Simulation summary

formula  space group  method  remark  result
clinopyroxene manganese metagermanate  -  rigid-ion Morse (force field)  not the ground state  cell volume V (Z = 8) 491.5 Å³
hexagonal Pd<sub>2</sub>Ge  P-62m  DFT-HSE06  -  unit-cell volume (9 atoms) 134.6 Å³
SnAuCaLi  F-43m  DFT-r2SCAN  -  cell volume (Z = 4) 326.4 Å³
CoMgK<sub>2</sub>H<sub>6</sub>  P-3m1  DFT-r2SCAN  -  volume of the unit cell (10 atoms) 138.9 Å³
SnGaAlMgAs<sub>4</sub>  I-4  DFT-PBEsol  -  volume of the unit cell (16 atoms) 402.0 Å³
CoFe<sub>5</sub>Hf<sub>6</sub>  Immm  DFT-r2SCAN  -  unit cell volume (Z = 2) 371.8 Å³
Ti<sub>15</sub>YO<sub>24</sub>  P1  r2SCAN+U  -  cell volume (Z = 1) 451.6 Å³
MnGeSi2N5  P21/m  DFT-r2SCAN  -  unit cell volume (Z = 2) 201.4 Å³
Zr₂SSeTe₂  P3m1  rVV10  -  volume of the unit cell 168.5 Å³; number of formula units Z 1; volume per atom 28.08 Å³
GeSb<sub>2</sub>STe<sub>3</sub>  Imm2  DFT-PBE  -  unit cell volume (Z = 2) 438.9 Å³; volume per atom 31.35 Å³
Al<sub>4</sub>CdCa  F-43m  PET-OMAD-S (machine-learned potential)  -  volume of the unit cell 480.8 Å³; number of atoms in the cell 24
Bi2Cl9  R-3  DFT-r2SCAN  -  volume of the conventional unit cell (hexagonal axes) 2649 Å³; number of formula units Z 6
Ru<sub>2</sub>TaTi  Fm-3m  PET-OMAD-S (machine-learned potential)  -  unit-cell volume 237.5 Å³; number of formula units Z 4
perovskite cadmium titanate  Pnma  DFT-r2SCAN  -  unit cell volume (Z = 4) 221.2 Å³
PtTaB  Cmcm  DFT-PBE  -  cell volume V 153.5 Å³; number of formula units Z 4; volume per atom 12.79 Å³
rutile magnesium fluoride  P4<sub>2</sub>/mnm  DFT-PBE  -  conventional cell volume 67.67 Å³; number of atoms in the cell 6